Simulation summary

When the (1 1 -2) surface plane of strontium cobalt fluoride (SrCoF5) (C2/c) (outermost layer F, subsurface F, F and Sr) is calculated with r²SCAN+U, the E_surf is 0.44 J/m^2. We ran r²SCAN on the (10-11) surface plane of yttrium tin nitride (Y3SnN2) (P63/mmc) and found that its E_surf is 1.29 J/m^2. When the (0 3 1) surface plane of rhenium ruthenium osmium boride (ReRuOsB6) (Amm2) is calculated with r²SCAN, the E_surf is 2.83 J/m^2. When the (112) surface of Os2TiAl (P4/mmm) is calculated with r²SCAN, the E_surf is 3.07 J/m^2. We ran HSE12s on a (1 0 0)-oriented intermetallic FePd2Ni5 surface (I4/mmm) (7.3-Å-thick slab) (remark: doubtful: it includes the strain energy of another functional's geometry) and found that its E_surf is 0.76 J/m^2. When a (1 1 2)-oriented intermetallic Mg4PdGa3 surface (Pmm2) is calculated with r²SCAN, the E_surf is 0.89 J/m^2. We ran r²SCAN on a (1 0 0)-oriented potassium beryllium phosphate surface (Pna21) and found that its E_surf is 0.57 J/m^2. When the (11-20) surface plane of palladium aluminum silicide (PdAl4Si) (R-3m) (8.5-Å-thick slab) is calculated with PBEsol, the E_surf is 1.14 J/m^2. When a (0 1 0)-oriented Ni2Pd4Ge2Si surface (Amm2) (10.9-Å-thick slab) is calculated with PET-OMat-S (machine-learned potential), the E_surf is 1.41 J/m^2. When the (11-20) surface plane of magnesium cadmium zinc selenide (MgCdZnSe3) (P3m1) (4.2-Å-thick slab) is calculated with HISS (remark: doubtful: it includes the strain energy of another functional's geometry), the E_surf is 0.33 J/m^2. When the (1 0 1) surface plane of lanthanum cobalt germanide (LaCo2Ge2) (I4/mmm) (outermost layer half a plane of La, subsurface Co) is calculated with r²SCAN, the E_surf is 1.54 J/m^2. When a (1 1 -1)-oriented In2CuAgTe2Se2 surface (C2) is calculated with r²SCAN+rVV10 (remark: perhaps lowered by a distortion), the E_surf is 0.43 J/m^2. When the (10-11) surface of Rb8Ta6O19 (R-3) is calculated with r²SCAN, the E_surf is 0.22 J/m^2. We ran r²SCAN+rVV10 on a (0 1 0)-oriented cadmium orthostannate surface (C2/m) (8.2-Å-thick slab) and found that its E_surf is 1.34 J/m^2. We ran r²SCAN on a (1 1 0)-oriented intermetallic Mg5Cu4Zn surface (P4/mmm) (8.8-Å-thick slab) and found that its E_surf is 1.00 J/m^2. We ran r²SCAN on the (10-12) surface of TiWC2 (P63/mmc) and found that its E_surf is 3.21 J/m^2.